DFT results

Cu2HgSnSe3S (Cm) by r²SCAN + SOC (remark: The undoped crystal's own electrons and holes change the coefficient by 10 μV/K or more up to 10¹⁹ per cm³ at 300 K, up to 10²⁰ at 600 K and up to 10²⁰ at 900 K, and the second set's often at heavier doping and lower temperature too. Those values, of which some even have their sign reversed, hang on the gap, and on giving electrons and holes the same relaxation time. r2SCAN can close a real gap. HSE06 gives these bands a gap of 0.40 eV) → Seebeck coefficient S of the undoped material at room temperature along the principal axis of lowest conductivity -69 μV/K, Seebeck coefficient S of the undoped material at 600 K along the principal axis of lowest conductivity -58 μV/K, Seebeck coefficient S of the undoped material at 900 K along the principal axis of lowest conductivity -67 μV/K
NbNiRu2 (P4/mmm) by DFT (r2SCAN) → bulk resistivity times mean free path along the axis where the product is largest 8.51 ×10⁻¹⁶ Ω m²
Zr4CrZn3 (P4/mmm) by r²SCAN + SOC → spin-only magnetisation 0.12 T
CsTlZn2Cl8 (R-3) by r²SCAN+rVV10 → V_zz(Cs) 5.29 ×10²¹ V/m², asymmetry parameter η of the Cs EFG tensor 0.00, size of the Cs NMR quadrupolar coupling C_Q 0.439 MHz, frequency of the uppermost Cs NQR line 0.094 MHz, V_zz(Tl) -0.77 ×10²¹ V/m², asymmetry parameter η of the Tl EFG tensor 0.00
Mn2Zn6Ge (C2/m) by DFT (r2SCAN) → volume scaling exponent of the magnetic moment 0.75, K 86.5 GPa
BeZnSi2P4 (I-4), As_{Si}, 2d position, fractional coordinates 0, 0.5, 0.75 by r²SCAN with HSE06 band edges → charge-state transition level (0/+1) referenced to the VBM 1.57 eV, charge-state transition level (0/+1) under the CBM 0.40 eV
Y3Mg2Pd2 (Cmmm) by DFT (r2SCAN) → elastic stiffness C11 77.1 GPa, elastic stiffness C12 52.2 GPa, elastic stiffness C13 55.8 GPa, elastic stiffness C22 83.3 GPa, elastic stiffness C23 31.3 GPa, elastic stiffness C33 88.3 GPa
Ce3Pd20Ge6 (Fm-3m) by DFT (r2SCAN) → N_5d(E_F) of Ce in states/(eV·Ce atom) 0.40, N_4f(E_F) of Ce in states/(eV·Ce atom) 1.57, N_4d(E_F) of Pd in states/(eV·Pd atom) 0.19, N_4s(E_F) of Ge in states/(eV·Ge atom) 0.026, N_4p(E_F) of Ge in states/(eV·Ge atom) 0.39
Hg2GaCl (P21/m) by r²SCAN+rVV10 → volume-normalized absorption cross section of a small nanosphere in water (400–700 nm) 12 μm²/μm³, volume-normalized absorption cross section of a small nanosphere in water (700–1350 nm) 6.0 μm²/μm³
LiAgI2 (P3m1) by r²SCAN+rVV10 → V/N 33.4 Å^3/atom
Co2Cu2In2BiSb (P1), P1 order with 50% unlike pairs by r²SCAN+rVV10 (remark: doubtful: it includes the strain energy of another functional's geometry) → ΔE relative to the Pm configuration -4.413 meV per atom
Pd5Au (Cmmm) by DFT (r2SCAN) → D(E_F) with spin-orbit interaction 1.49 per eV per atom
ordered BeBr0.5Cl1.5 (Cm) by r²SCAN+rVV10 → V_zz(Be) 0.036 ×10²¹ V/m², asymmetry parameter η of the Be EFG tensor 0.96, size of the Be NMR quadrupolar coupling C_Q 0.047 MHz, frequency of the uppermost Be NQR line 0.027 MHz, V_zz(Br) -22.0 ×10²¹ V/m², asymmetry parameter η of the Br EFG tensor 0.24
La2O2(O2) (C2/m), C on O's site, site 4i at 0.43 0 0.57 by DD-RSH-CAM → charge-state transition level (-2/-1) referenced to the VBM 5.37 eV, charge-state transition level (-2/-1) under the CBM 1.29 eV
InGaAl3P5 (R3m) by PET-MAD-S 1.6 (machine-learned potential) → bulk modulus B 76 GPa
Mg4RhAg3 (P4/mmm) by DFT (r2SCAN) → imaginary part of the interband dielectric function at 3 eV 6.4, imaginary part of the interband dielectric function at 5 eV 3.1
C46Si35B11H8 glass (density 2.698 g/cm³) by r²SCAN+rVV10 (remark: a learned potential made the glass; this method failed its lab check; its conductivities tend to be low) → Allen-Feldman thermal conductivity at 100 K 0.529 W m-1 K-1, Allen-Feldman thermal conductivity at 150 K 0.854 W m-1 K-1, Allen-Feldman thermal conductivity at 200 K 1.09 W m-1 K-1, Allen-Feldman thermal conductivity at 250 K 1.26 W m-1 K-1, Allen-Feldman thermal conductivity at 400 K 1.53 W m-1 K-1, Allen-Feldman thermal conductivity at 500 K 1.62 W m-1 K-1
TiSn (P6/mmm) by DFT (r2SCAN) → directionally averaged resistivity–mean free path product 21.63 10⁻¹⁶ Ω m², basal-plane ρλ 19.43 10⁻¹⁶ Ω m², ρλ figure of merit for c-axis transport 27.94 10⁻¹⁶ Ω m²
Na6ZnSn2 (C2/m) by DFT (r2SCAN) → average vibrational frequency of the sodium atoms 124 cm^-1, average vibrational frequency of the zinc atoms 112 cm^-1, average vibrational frequency of the tin atoms 83 cm^-1
LaTh3Cr8Si8 (P4/mmm), double counting: fixed, bands: r2scan, kelvin: 600 by r²SCAN+DMFT at 600 K with a fixed double counting, paramagnetic → DMFT spectral gap in the paramagnetic state 0.0 eV, largest long-time local moment (z component, paramagnetic DMFT) 1.45 μB, largest equal-time local moment along one axis in DMFT 2.44 μB
LiCrO3F (C2/m) by r²SCAN shifted to the HSE06 gap → direct absorption onset at α = 1 μm⁻¹ 4.45 eV, calculated energy difference ΔE (absorption onset minus band gap) 0.19 eV, direct absorption onset at α = 10 μm⁻¹ 4.57 eV, 589 nm absorption coefficient due to k-conserving transitions 0.00 per μm, η_max of an ideal 0.5 μm thick solar cell (direct transitions only) 0.0 %
V2C (divanadium carbide) (R-3m) by hybrid DFT (HSE06) → calculated energy gap 0.00 eV [measured: VC0.5 (alloy, orthorhombic, Pbcn): band gap = 0 eV (a metal, no gap)]
CdHg3STe3 (Pmm2) by SOGGA → reflectance (589 nm) 37.14 %, refractive index n (λ = 589 nm) 3.209, extinction coefficient κ (λ = 589 nm) 1.644, refractive index n (λ = 193 nm) 1.417, extinction coefficient κ (λ = 193 nm) 2.123
CaLa2PtO6 (P21/c), hole-type charge carriers by r²SCAN + SOC (remark: The holes are so heavy that they may hop rather than move in bands, which the calculation assumes) → Seebeck coefficient S at room temperature and doping concentration 1e+18 cm⁻³ 721 μV/K, Seebeck coefficient S at room temperature and doping concentration 1e+19 cm⁻³ 522 μV/K, Seebeck coefficient S at room temperature and doping concentration 1e+20 cm⁻³ 326 μV/K, Seebeck coefficient S at room temperature and doping concentration 1e+21 cm⁻³ 143 μV/K
AlSnSe (R-3m) by r²SCAN+rVV10 → V_zz(Se) -20.9 ×10²¹ V/m², asymmetry parameter η of the Se EFG tensor 0.00
TaCuZn2, thin (110)-oriented layer, thickness t ≈ 8 Å by LDA (VWN) → electronic density of states near the Fermi level (within about 0.2 eV) 0.454 states/eV per atom
SrZrO2Se (P4mm) by rSCAN → formation energy -3.08 eV/atom
ZrTiPbO2 (Cmcm) by BEEF-vdW (remark: doubtful) → V/N 16.4 Å^3/atom
Sr2AuSi (Amm2) by DFT (r2SCAN) → reflectance trough wavelength 470 nm, reflectivity at the bottom of the spectral dip 28 %
CaCuAl6 (P4/mmm) by DFT-PBEsol → lowest Γ-point phonon frequency excluding acoustic modes (imaginary reported as negative) 95.59 cm^-1, ab-plane electron-phonon resistivity at room temperature 10.82 μΩ-cm, phonon resistivity ρ_ph parallel to c at room temperature 19.00 μΩ-cm, λ_ep 0.235, electron MFP at room temperature 17.69 nm
CaCoRuAs2 (I-4m2) by DFT (r2SCAN) → DOS at E_F 0.41 per eV per atom
NaHgAs (Fddd) by r²SCAN+rVV10 → size of the As NMR quadrupolar coupling C_Q 150 MHz, frequency of the uppermost As NQR line 79.4 MHz